Simulation summary

When AuSbSe [#29] is calculated with hybrid DFT (HSE06), the theoretical least direct gap is 0.64 eV.
When cristobalite-type BPO4 [I-4] (at 4.5 GPa) is calculated with mBJ (remark: doubtful), the hole mass (harmonic mean over directions) is 4.591 m_e.